DFT results

MACE-MPA-0 (machine-learned potential) predicts that Ti2Bi3ScO9 (C2/m) (remark: without LO-TO splitting) has a highest Γ-point phonon frequency of 613 cm^-1. rev-vdW-DF2 predicts that MoNbAs4 (P2/m) (periodic 1/1 multilayer) (remark: doubtful: it includes the strain energy of another functional's geometry) has a formation enthalpy of -0.35 eV/atom. r2SCAN gives In3Rh2 (P-3m1) a spin polarization of the current (negative for minority spin) of 0.00 %, a lowest Drude plasma frequency in any crystal direction of 5.12 eV, a free-carrier plasma frequency along the direction where it is highest of 5.82 eV, a resistivity–mean free path product of 10.1 10⁻¹⁶ Ω m², a ρλ along the best axis of 9.2 10⁻¹⁶ Ω m² and a resistivity–mean free path product along the least favorable axis of 12.6 10⁻¹⁶ Ω m². r2SCAN+rVV10 gives TiNbSe4 (C2/m) a shortest Ti–Se distance of 2.56 Å and a shortest Nb–Se distance of 2.59 Å. optPBE-vdW gives InFeF6 (R-3m) (remark: not the ground state) a theoretical VBM–CBM gap of 0.00 eV. DD-r2SCANH predicts that MgH4O2Br2 (C2/m) (cell parameters taken from MgH4O2I2) has a theoretical VBM–CBM gap of 7.49 eV. r2SCAN predicts that AgNi2Sc5 (I4/mcm) has a worst-axis ρ0λ of 28.6 ×10⁻¹⁶ Ω m² and a transport spin polarization Pt of -2 %. mTASK gives CdPb4S3Se2 (I4mm) a direction-averaged hole mass mh (harmonic mean) of 0.271 m₀.